Calculated properties

Ga<sub>4</sub>Al<sub>3</sub>PAs<sub>6</sub> (space group R3m, No. 160) by SCAN => volume of the unit cell (hexagonal axes, 42 atoms) 940.8 Å³
In<sub>3</sub>SeS (space group P2/m, No. 10) by LDA => volume of the unit cell 241.7 Å³, number of formula units Z 2, volume per atom 24.17 Å³
Pt<sub>5</sub>In<sub>3</sub> (space group Pbam, No. 55) by GAM => volume of the unit cell 281.4 Å³, number of atoms in the cell 16
Ti<sub>3</sub>MnRu<sub>2</sub>O (space group Fd-3m, No. 227) by r²SCAN => volume of the unit cell (Z = 16) 1485 Å³
Mn2In (space group Cmcm) by PBEsol (remark: not the ground state) => volume of the unit cell (12 atoms) 181.2 Å³
Ta2AgCu3 (space group P3m1) by r²SCAN => volume of the unit cell (6 atoms) 90.45 Å³
Li2MgZrS4 (space group P2/m) by r²SCAN => volume of the unit cell 143.8 Å³, number of formula units Z 1
BaNiHfO<sub>4</sub> (space group I4mm, No. 107) by PET-OMat-S (machine-learned potential) => volume of the unit cell (14 atoms) 189.7 Å³
BNO4 (space group P21/c) by r2SCAN+rVV10 => volume of the unit cell 847.4 Å³, number of atoms in the cell 72, volume per atom 11.77 Å³
CaMg2Hf9O3 (space group P-3m1) by r²SCAN => volume of the unit cell 271.9 Å³, number of atoms in the cell 15
La<sub>24</sub>In<sub>7</sub>GaO<sub>48</sub> (space group Cm, No. 8) by r2SCANh => volume of the unit cell (160 atoms) 2610 Å³
Ba<sub>2</sub>AcBiO<sub>6</sub> (space group R-3, No. 148) by r²SCAN => volume of the unit cell (hexagonal axes, 30 atoms) 531.0 Å³, volume per atom 17.70 Å³
ZnCd3Hg2O6 (space group Cm) by PBEsol => volume of the unit cell 340.0 Å³, number of formula units Z 2, volume per atom 14.16 Å³
AlB<sub>5</sub>N<sub>6</sub> (space group P-6m2, No. 187) by PET-OMAD-S+D3(BJ) (machine-learned potential) => volume of the unit cell 121.4 Å³, number of atoms in the cell 12
B1 MgTe by BLYP+D3(BJ) => volume of the unit cell 202.0 Å³, number of atoms in the cell 8
Pb<sub>7</sub>Ti<sub>8</sub>GeO<sub>32</sub> (space group Fmm2, No. 42) by HSE06 => volume of the unit cell 2246 Å³, number of atoms in the cell 192
GeSc2SeTe3 (space group Imm2) by PET-OMAD-S (machine-learned potential) => volume of the unit cell 376.1 Å³, number of formula units Z 2
V<sub>5</sub>MoN<sub>6</sub> (space group P-6m2, No. 187) by PBEsol => volume of the unit cell 103.7 Å³, number of atoms in the cell 12
3C-SiC (space group F-43m) by PET-OMAD-S (machine-learned potential) => volume of the unit cell 82.77 Å³, number of atoms in the cell 8
InPbSb (space group P6<sub>3</sub>mc, No. 186) by PET-OMAD-S (machine-learned potential) => volume of the unit cell (Z = 2) 183.5 Å³
WCu<sub>2</sub>Ni (space group Pmmm, No. 47) by HSE06 => volume of the unit cell 50.04 Å³, number of atoms in the cell 4
Cu2MnGeTe4 (space group I-42m) by r2SCAN+rVV10 => volume of the unit cell (Z = 2) 438.7 Å³
Pb7Bi2 (space group P-31m) by PET-OMAD-S (machine-learned potential) => volume of the unit cell 270.8 Å³, number of formula units Z 1, volume per atom 30.08 Å³
SrGa5 (space group P6/mmm) by rev-vdW-DF2 => volume of the unit cell 128.9 Å³, number of formula units Z 1, volume per atom 21.48 Å³